Crystal; Symmetry; System; Method; Remark; Result
CaRh₂Al; P4/mmm, no. 123; -; r²SCAN; -; "free-carrier plasma frequency 5.25 eV; Fermi velocity vF (rms) 6.74 ×10⁵ m/s; interconnect figure of merit ρλ 12.8 ×10⁻¹⁶ Ω m²; lowest plasma frequency ωp 5.07 eV; ωp,max 5.59 eV; ρλ along the most favorable axis 11.2 ×10⁻¹⁶ Ω m²"
Ca₃Ga₂N₄; C2/c, no. 15; carbon dopant on a nitrogen site, site 8f at 0.12 0.33 0.02; r2SCAN with HSE06 band edges; -; "ZPL of the conduction-band-to-defect transition (initial charge state 0) 2.04 eV; reorganisation energy λ for electron capture by a centre of charge 0 0.60 eV; average phonon energy for electron capture in charge state 0 51 meV; emission peak energy for radiative electron capture in charge state 0 1.43 eV"
Bi2Sb2S3Se3; -; neutral S-on-Bi antisite (3-fold site) in a sheet, 30-atom cell, from the pure elements; PBEsol; doubtful: it relaxed to a cell whose proportions differ from the given one's by over 8%; formation energy 1.59 eV
Sc₂Mg₂Ag; I4/mmm, no. 139; (001) surface plane; r²SCAN; -; E_surf 0.84 J/m^2
Pmn2₁ Cu₃PSe₄(010) grown on P-3m1 ZrS₂(0001); -; -; r2SCAN+rVV10 with HSE06 band edges; -; "valence-band offset (Cu₃PSe₄ minus ZrS₂) 0.938 eV; conduction-band offset (Cu₃PSe₄ minus ZrS₂) 0.338 eV"
Cs₂Gd₄Cu₄S₉; C2/m, no. 12; -; r²SCAN; -; "n(Cs 5p) per atom summed over filled states 6.0; Cs 5p-band center vs. VBM (occupied states) -8.35 eV; n(Gd 5d) per atom summed over filled states 1.9; n(Gd 4f) per atom summed over filled states 7.1; Gd 4f-band center vs. VBM (occupied states) -5.01 eV; n(Cu 3d) per atom summed over filled states 9.7"
AlN(10-10)–PtSi interface; -; -; r2SCAN with HSE06 band edges; this method failed its lab check; "Schottky barrier Φn 2.49 eV; Schottky barrier Φp 3.12 eV"
amorphous tantalum hafnium yttrium oxide (Ta₀.₄₄Hf₀.₃₂Y₀.₂₄O₂.₁); -; -; r2SCAN+rVV10; a learned potential made the glass; "mean Born effective charge of hafnium 5.15 e; mean Born effective charge of oxygen -2.47 e; mean Born effective charge of tantalum 5.82 e; mean Born effective charge of yttrium 4.06 e"